| formula | symmetry | theory | result |
|---|---|---|---|
| TiMo2NiP4 | P-3m1 | r2SCAN | field gradient Vzz (Ti) -1.40 ×10²¹ V/m²; field gradient's asymmetry (Ti) 0.00; quadrupole coupling size (Ti) 8.37 MHz; highest NQR line (Ti) 1.79 MHz; field gradient Vzz (Mo) -4.23 ×10²¹ V/m²; field gradient's asymmetry (Mo) 0.00 |
| CsKGeTeS2 | C2/m | r2SCAN+rVV10 | field gradient Vzz (Cs) 3.32 ×10²¹ V/m²; field gradient's asymmetry (Cs) 0.46; quadrupole coupling size (Cs) 0.275 MHz; highest NQR line (Cs) 0.058 MHz; field gradient Vzz (K) 1.12 ×10²¹ V/m²; field gradient's asymmetry (K) 0.62 |
| Gd3O4Cl | Cmcm | r2SCAN | field gradient Vzz (Cl) -3.94 ×10²¹ V/m²; field gradient's asymmetry (Cl) 0.69; quadrupole coupling size (Cl) 7.79 MHz; highest NQR line (Cl) 4.20 MHz |
| CaRhAuGa2 | P4/nmm | r2SCAN | field gradient Vzz (Ca) 0.22 ×10²¹ V/m²; field gradient's asymmetry (Ca) 0.00; quadrupole coupling size (Ca) 0.214 MHz; highest NQR line (Ca) 0.046 MHz; field gradient Vzz (Rh) -1.89 ×10²¹ V/m²; field gradient's asymmetry (Rh) 0.00 |